DFT results

HSE06 hybrid DFT run on antifluorite potassium hexachlororhenate(IV) (Fm-3m) (remark: not the ground state) finished: volume of the conventional unit cell (36 atoms) = 997.0 Å³, volume per atom = 27.69 Å³
GGA-PBEsol run on Ga4SbAs2P (P-42m) finished: volume of the conventional unit cell = 189.6 Å³, number of atoms in the cell = 8, volume per atom = 23.70 Å³
optB86b-vdW run on tetragonal antimony oxysulfide (Sb2OS2) (P4/nmm) finished: volume of the conventional unit cell = 201.4 Å³, number of formula units Z = 2
PET-OMAD-S (machine-learned potential) run on monoclinic ordered Ta0.5Nb0.5Mo (P2/m) finished: volume of the conventional unit cell = 65.36 Å³, number of atoms in the cell = 4
r2SCAN+rVV10 run on rhombohedral BaMg4SiAs2 (R-3m) finished: volume of the conventional unit cell (hexagonal axes) = 590.6 Å³, number of atoms in the cell = 24
MACE-MPA-0+D3(BJ) (machine-learned potential) run on Rb2ThAu2Te4 (C2/m) finished: volume of the conventional unit cell (Z = 2) = 615.4 Å³
GGA-PBEsol run on monoclinic AgCd2InS4 (Cm) finished: volume of the conventional unit cell (Z = 2) = 387.7 Å³
GGA-PBEsol run on tetragonal CrWCu2Al2 (P4mm) finished: volume of the conventional unit cell (Z = 1) = 78.45 Å³
r2SCAN meta-GGA run on MnPd2Zn (I4/mmm) finished: volume of the conventional unit cell (Z = 2) = 114.8 Å³
EAM (force field) run on tetragonal WTa2 (I4/mmm) finished: volume of the conventional unit cell (Z = 2) = 103.0 Å³, volume per atom = 17.17 Å³
r2SCAN meta-GGA run on tetragonal TiRuRhZn (P4mm) finished: volume of the conventional unit cell = 55.55 Å³, number of formula units Z = 1, volume per atom = 13.89 Å³
r2SCAN meta-GGA run on monoclinic ordered KTa0.5Nb0.5O3 (Cm) finished: volume of the conventional unit cell = 256.9 Å³, number of atoms in the cell = 20